Simulation summary

At the DFT-r2SCAN level, GaAl3AsSb3 (R3m) (+1.5% uniaxial strain along [1-100]) shows a lowest optical-branch frequency at the BZ center (negative for an imaginary mode) of 43.21 cm-1.
According to r²SCAN+rVV10, C5HBrClN3S (P2_1/c, No. 14) has a distance to the convex hull of 279 meV per atom, an atomisation energy per atom of 4.95 eV atom⁻¹ and a theoretical density of 2.32 g cm⁻³.